Simulation summary

Crystal & Symmetry & Case & Theory & Remark & Result \\
\hline
In$_{17.8}$Sn$_{14.2}$Si$_{4.4}$O$_{63.7}$ glass & - & - & r2SCAN+rVV10 & a learned potential made the glass & electronic dielectric constant ε$_{el}$ 4.10; ε(0) 13.8 \\
FeCo$_2$Si & Fm$\bar{3}$m, no. 225 & -1.2% strain applied along the [001] axis & GGA-PBEsol & - & lowest ω$_{opt}$(Γ) (< 0 if imaginary) 224.2 cm^-1 \\
NiPdCo$_2$Te$_6$ & R3, no. 146 & neutral missing tellurium atom (site 2 of 2), 30-atom supercell, referenced to the pure elements & r²SCAN & doubtful: it relaxed to a cell whose proportions differ from the given one's by over 8% & energy of formation 1.51 eV \\
CuCo$_4$ & I4/m, no. 87 & - & r²SCAN & - & energy width ΔE of the hyperbolic window 0.00 eV; average interband contribution to Im(ε) in the 800–2500 nm range 35 \\
scandium orthoniobate & Cmmm, no. 65 & - & r²SCAN & - & E$_{hull}$ 58 meV atom⁻¹; cohesive energy of the solid 6.94 eV atom⁻¹; mass per unit volume 4.71 g cm⁻³ \\
MoMg$_3$N$_4$ & C2/m, no. 12 & - & r²SCAN & - & α$_e$ 1.85; electron-polaron binding energy E$_b$ 153 meV; e⁻ polaron eff. mass 2.5 mₑ; Fröhlich electron-phonon coupling parameter for holes 1.39; polaron binding energy for holes 114 meV; polaron-renormalised hole mass 1.3 mₑ \\
IrTa$_2$Se$_6$ & C2/m, no. 12 & - & r2SCAN+rVV10 & - & bulk elastic modulus 41 GPa \\
Pt$_2$Mg$_3$ & P$\bar{3}$m1, no. 164 & - & r²SCAN & - & closest Mg–Pt contact distance 2.68 angstrom \\
Au$_6$Ba$_{14}$N$_3$ & P3m1, no. 156 & - & r²SCAN & - & mean Bader effective charge Q$_B$ of Ba 1.10 e; mean Bader effective charge Q$_B$ of Au -1.61 e; mean Bader effective charge Q$_B$ of N -1.85 e \\
C10H12CdN4O4 & P-1 & N vacancy, site 2i at 0.23 0.12 0.24 & HSE06 & - & transition level ε(1+/0) measured from the VBM 0.73 eV; transition level ε(1+/0) measured down from the CBM 4.20 eV; transition level ε(0/1-) measured from the VBM 2.51 eV; transition level ε(0/1-) measured down from the CBM 2.42 eV \\
Pt2FeAl & P4/mmm & - & r²SCAN & - & mean Bader effective charge Q$_B$ of Pt -1.48 e; mean Bader effective charge Q$_B$ of Fe 0.75 e; mean Bader effective charge Q$_B$ of Al 2.21 e \\
Zn$_2$AuErY$_2$ & P$\bar{3}$m1, no. 164 & - & GGA-PBEsol & - & mean density of states in a window of roughly ±0.2 eV centred on E$_F$ 1.489 states/eV per atom; spin polarisation near the Fermi level -57.29 %; maximum local spin moment 2.475 μB \\
Zn$_2$AuMg$_8$ & C2/m, no. 12 & - & r²SCAN & - & Drude plasma frequency 6.06 eV; rms band velocity at the Fermi level 9.60 ×10⁵ m/s; bulk resistivity × electron mean free path 13.4 ×10⁻¹⁶ Ω m²; ω$_p$,min 5.83 eV; maximum plasma energy ħω_p 6.38 eV; ρ × λ (best axis) 12.3 ×10⁻¹⁶ Ω m² \\
Ti$_5$Si$_4$(101) [P4$_1$2$_1$2] on a Ca$_3$PN(110) [Pm$\bar{3}$m] substrate & - & - & r2SCAN+rVV10 & this method failed a lab check: work of separation & work of separation per unit area 1.60 J m⁻² \\
InYS$_2$ & R3m, no. 160 & - & r2SCAN and r2SCAN+rVV10 & - & ordinary refractive index 2.764; refractive index for light polarized along the c axis 2.942 \\
Si$_6$O$_7$Cl$_{10}$ & P2$_1$/m, no. 11 & - & r2SCAN+rVV10 & - & effective mass of electrons 0.54 mₑ \\